Calculated properties

At the AMSET without the carriers' screening of phonons (r²SCAN's bands fitted to HSE06's, with spin-orbit coupling) level, monoclinic Sr<sub>4</sub>SbI<sub>5</sub> [C2/m] shows an AMSET-calculated hole mobility μ<sub>h</sub> at 600 K of 2 cm²/Vs, a maximum p-type power factor at 600 K from AMSET of 1.8 μW/(cm K²), a p-type Seebeck coefficient S (10¹⁹ cm⁻³, 600 K, AMSET) of 410 μV K⁻¹, a dimensionless figure of merit at 600 K, optimized over hole concentration, for an assumed phonon thermal conductivity of 0.10, an AMSET hole mobility along the second-best axis at 600 K of 1 cm²/Vs and a polar optical phonon scattering rate of holes in the pure crystal at 600 K of 707.2 per ps.